Simulation summary

DFT (LDA) predicts that Cr2 Ni1 Pt5 (space group I4/mmm) (remark: another spin order may be lower) has a magnetic moment of 5.09 μB/formula unit. rVV10 predicts that Fe1 N2 (space group Pnnm) has a magnetic moment of 0.09 μB/formula unit.